First-principles data

| crystal | space group | case | method | remark | result |
|---|---|---|---|---|---|
| two-layer pseudowollastonite (CaSiO3) | C2/c | Ca vacancy, site 4c at 0.25 0.25 0 | r²SCAN with HSE06 band edges | further charges may be stable | (1-/2-) thermodynamic transition level above the valence band edge 2.33 eV; (1-/2-) thermodynamic transition level below the conduction band edge 4.21 eV |
| BaSrAg$_{2}$Te$_{2}$F$_{2}$ | P4mm | O$_{\mathrm{F}}$ | HSE06 | - | acceptor ionization energy (0/1-) 0.07 eV; (0/1-) thermodynamic transition level below the conduction band edge 2.22 eV |